DFT results

| Compound | Space group | Functional | Cell volume V (Z = 4) [Å³] |
|---|---|---|---|
| orthorhombic LaNaSe₄Si | P2₁2₁2₁ | r2SCAN+rVV10 | 785.1 |